Simulation summary

Calculations on VSe2 (vanadium diselenide) [P4_2/mnm, no. 136] with LDA+U (remark: another spin order may be lower) yield a total magnetic moment of 1.15 μB/formula unit.
With r2SCAN, we obtain for ScHfCuAl3 [R3m, no. 160] (remark: the magnetic order is undecided) a net magnetic moment of 0.95 μB per formula unit.